Computed values

| Compound | Space group | Functional | Cohesive energy E_coh from diffusion quantum Monte Carlo [eV per atom] |
|---|---|---|---|
| Li2CaSiS4 | I-42m | diffusion Monte Carlo on cohesion (with LDA's fixed nodes) | 4.22 |